Computed values

Compound; Space group; Theory; Result
tetragonal Ba2NiPt4Sn3; P-4m2; DFT (r2SCAN); "mean atoms-in-molecules (AIM) charge on Ba 1.31 e; mean atoms-in-molecules (AIM) charge on Ni 0.16 e; mean atoms-in-molecules (AIM) charge on Pt -1.11 e; mean atoms-in-molecules (AIM) charge on Sn 0.56 e"
orthorhombic TiCr5; Cmmm; DFT (r2SCAN); "mean atoms-in-molecules (AIM) charge on Ti 1.01 e; mean atoms-in-molecules (AIM) charge on Cr -0.20 e"
hexagonal Sr2CuAuAs2; P-6m2; DFT (r2SCAN); "mean atoms-in-molecules (AIM) charge on Sr 1.45 e; mean atoms-in-molecules (AIM) charge on Cu -0.11 e; mean atoms-in-molecules (AIM) charge on Au -0.72 e; mean atoms-in-molecules (AIM) charge on As -1.03 e"
olivine Mg2GeO4; -; DFT (r2SCAN); "mean atoms-in-molecules (AIM) charge on Mg 1.76 e; mean atoms-in-molecules (AIM) charge on Ge 2.39 e; mean atoms-in-molecules (AIM) charge on O -1.48 e"